CuCoCrF₆ (space group #163)
functional: HSE06
calculated least direct gap: 2.44 eV

Ta₄Zn₃ (space group #191), (101̄1) surface plane, outermost layer 2 Zn, subsurface Ta and, on the other side, outermost layer Ta, subsurface Ta and Zn
functional: r²SCAN
mean surface energy: 2.63 J/m²
mean tensile surface stress averaged over directions: 2.9 N/m

MgBeO₂ (space group #33), (110) surface plane, outermost layer O, subsurface Be, O and Mg, from the bulk band edges
functional: r²SCAN
surface electron affinity: 1.09 eV

CaIn₃ (space group #221)
functional: r²SCAN
phonon-limited resistivity at 300 K: 11.7 μΩ cm

MnPSe₄ (space group #12), 300 K
functional: r2SCAN+rVV10
median speed (heat carriers along the best direction): 2.4 km/s
median lifetime (heat carriers along the best direction): 16 ps

Mn₂CoS₂O₄ (space group #8)
functional: r2SCAN+rVV10
shortest distance from Co to its first shell of neighbours: 1.890 Å
longest distance from Co to its first shell of neighbours: 1.902 Å

ScMo₂Si₂ (space group #127)
functional: r²SCAN
volume: 15.2 Å³/atom

TaWMoN3 (space group R3), -0.75% uniaxial strain along [0001]
functional: r²SCAN
mean transverse strain: 0.202 %

K2Pt (space group Fm-3m), holes
functional: HSE06 + SOC
remark: The holes are so heavy that they may hop rather than move in bands, which the calculation assumes
highest power factor over relaxation time (300 K): 10 ×10¹⁰ W/(m K² s)
highest power factor over relaxation time (600 K): 8.8 ×10¹⁰ W/(m K² s)
highest power factor over relaxation time (900 K): 7.5 ×10¹⁰ W/(m K² s)

Sb₃AuO₆ (space group #10)
functional: HSE06
calculated band gap: 1.19 eV

Ce₄MoO₁₀ (space group #166)
functional: r2SCAN+U
electrons per atom (filled shells, O 2p): 4.7
band centre from the valence band top (filled shells, O 2p): -3.03 eV

Rb₄NpSe₅ (space group #79)
functional: r2SCAN+rVV10
resistivity times mean free path along worst axis: 224 ×10⁻¹⁶ Ω m²
spin polarisation of current: 100 %

LaIrSiN (space group #129)
functional: r²SCAN
absorption of a small sphere in water (400 to 700 nm): 10 μm²/μm³
absorption of a small sphere in water (700 to 1350 nm): 8.5 μm²/μm³

alpha-Ta5Si3 (space group I4/mcm)
functional: RPBE
formation energy: -0.60 eV/atom
measured: formation enthalpy = -335 kJ/mol, or -0.434 eV/atom (298 K)

Cd2(CN2)F2 (space group C2/m)
functional: r²SCAN
calculated band gap: 2.53 eV

YNiGe₂ (space group #63)
functional: r²SCAN
reflectance (450 nm): 48 %
reflectance (550 nm): 47 %
reflectance (633 nm): 49 %
reflectance (650 nm): 50 %

CuPSe (space group #62), 300 K
functional: r²SCAN
remark: metallic, and in good metals electrons carry most of the heat; the lattice part leaves out scattering by electrons, so may be too high
lattice thermal conductivity: 6.8 W/(m K)
isotopically pure lattice thermal conductivity: 6.9 W/(m K)
lattice thermal conductivity in 100 nm grains: 4.0 W/(m K)
lattice thermal diffusivity: 3.5 mm²/s
isochoric heat capacity: 1.96 MJ/(m³ K)
heat capacity weighted anharmonic linewidth percent of frequency: 1.6

Cr₂MnFeAl₂ (space group #99)
functional: r²SCAN
density: 5.42 g/cm³
energy above competing phases: 91 meV/atom
cohesive energy: 3.80 eV/atom
states at Fermi level: 0.62 per eV per atom

Ba2YInSe5 (space group Cmc21), at 600 K
functional: r2SCAN+rVV10
lattice thermal conductivity: 0.93 W/(m K)
isotopically pure lattice thermal conductivity: 0.93 W/(m K)
lattice thermal conductivity in 100 nm grains: 0.80 W/(m K)
lattice thermal diffusivity: 0.67 mm²/s
isochoric heat capacity: 1.38 MJ/(m³ K)
heat capacity weighted anharmonic linewidth percent of frequency: 3.4

CdZn2Se3 (space group P31m), (10-10) surface, 6.1 Å film
functional: HSE06
surface electron affinity: 3.48 eV

InGaAl2Se6 (space group Cm)
functional: PBEsol+D3(BJ)
remark: doubtful: it includes the strain energy of another functional's geometry
energy of mixing from InAlSe3 and GaAlSe3 in the Cmc21 structure: 3.606 meV/atom

Ba₃Tb₂O₅Cl₂ (space group #139)
functional: r²SCAN
net magnetic moment: 1.00 μB/atom

La₂Pd₃Ge (space group #69)
functional: r²SCAN
interband ε2 (3 eV): 11
interband ε2 (5 eV): 7.0

Hf₂W₃Si₄ (space group #14)
functional: r²SCAN
mean Bader charge (Hf): 1.54 e
mean Bader charge (W): 0.07 e
mean Bader charge (Si): -0.82 e

C₁₄H₁₆N₂O₆Zn (space group #2)
functional: r2SCAN+rVV10
shear modulus: 7.2 GPa
Young's modulus: 18.5 GPa
Poisson ratio: 0.29
density: 1.74 g/cm³
hydrostatic bulk modulus: 12.5 GPa
universal anisotropy index: 4.6

Sc₄Co₇Si₆ (space group #229)
functional: r²SCAN
formation energy: -0.67 eV/atom

BaCaCo₂F₈ (space group #2)
functional: HSE06
sizes of the largest moments within atomic spheres (Co): 2.61 μB

SrMg2CrH8 (space group P-3m1)
functional: r²SCAN
plasma frequency: 1.49 eV
rms Fermi velocity: 2.53 ×10⁵ m/s
resistivity times mean free path: 58.6 ×10⁻¹⁶ Ω m²
lowest plasma frequency: 0.60 eV
highest plasma frequency: 1.77 eV
resistivity times mean free path along best axis: 41.5 ×10⁻¹⁶ Ω m²

BeScAlTiO₆ (space group #33)
functional: HSE06
calculated least direct gap: 5.16 eV

Ti₆Al₂H (space group #225)
functional: r²SCAN
formation energy: -0.35 eV/atom

Ag3Sc3SnSe8 (space group R-3m)
functional: r²SCAN
states at the Fermi level per eV per atom of its element (Ag 4d): 0.020
states at the Fermi level per eV per atom of its element (Sc 3d): 0.012
states at the Fermi level per eV per atom of its element (Sn 5s): 0.023
states at the Fermi level per eV per atom of its element (Sn 5p): 0.001
states at the Fermi level per eV per atom of its element (Se 4p): 0.038

Ca₂Hg (space group #62)
functional: r²SCAN
mean Bader charge (Ca): 1.27 e
mean Bader charge (Hg): -2.54 e